Computed values

## nickel cobalt fluoride (Ni3CoF8) in #21
r2SCAN+U results
cV(298 K): 0.651 J/(g K)

## silver indium sulfide in #166
r2SCAN results
orientationally averaged clamped-ion permittivity: 9.46

## monoclinic gallium oxide, oxygen vacancy, Wyckoff position 4i (0.16, 0, 0.61)
r2SCAN with HSE06 band edges results
remark: further charges may be stable
spectral width of the emission at T = 300 K (h⁺ capture, initial q = 0): 0.65 eV

## PbSi3 in P-4m2
LAK results
electronic density of states near the Fermi level (within about 0.4 eV): 0.034 states/eV per atom

## amorphous Sb46As21Se33
r2SCAN+rVV10 results
remark: a learned potential made the glass; its conductivities tend to be high
minimum thermal conductivity at 300 K (Cahill-Pohl model): 0.30 W/m-K
high-temperature minimum thermal conductivity (Cahill model): 0.30 W/m-K
longitudinal sound velocity: 2.49 km s⁻¹
shear-wave velocity VS: 1.36 km s⁻¹

## C17H16O in #4
r2SCAN+rVV10 results
me*: 3.30 m0

## lanthanum indium sulfide (LaIn3S6) in #11
r2SCAN results
effective longitudinal optical phonon frequency: 32 meV

## In2PoS2 in I41md
HSE06 results
computed band gap: 2.08 eV

## CuScOS in R-3m
r2SCAN results
volume per atom: 13.6 Å^3/atom

## Ba3FeSbO7 in I4mm
r2SCAN+U results
net magnetic moment μ: 0.00 Bohr magnetons per atom

## Al4Ba2Ge3Si in #115
r2SCAN results
CIELAB lightness L*: 78
color coordinate a*: 1
CIELAB b*: -4
chroma (C*ab): 4

## Cmme Pb2OClF(010)/P4/nmm Ba2OTe(001)
r2SCAN+rVV10 results
interface separation energy: 0.244 J m⁻²
minimum distance across the interface d_min: 3.33 Å
interface dipole potential: 0.296 eV

## GeTe2 in P3121
PET-MAD-S 1.6 (machine-learned potential) results
volume per atom: 34.3 Å^3/atom

## intermetallic CaYAgZn in #216
r2SCAN results
ρ: 5.300 g/cm^3
average distance from each atom to its closest neighbor: 3.133 Å
lattice parameter a: 7.235 Å
average nearest-neighbor distance at the 8-coordinate Zn site: 3.133 Å

## barium calcium bismuth oxide (Ba2CaBiO5) in #36
r2SCAN results
CIELAB lightness L*: 41
color coordinate a*: -3
CIELAB b*: -3
chroma (C*ab): 4

## Ca4AsBr5 in #12
r2SCAN+rVV10 results
density of states effective mass for electrons: 0.84 m0
Nc at 300 K: 1.9e+19 cm⁻³
energy of the next conduction band above the lowest one: 0.75 eV
effective mass (holes): 0.95 m0
hole DOS effective mass: 2.2 m0
effective density of states at the valence band edge at 300 K: 8e+19 cm⁻³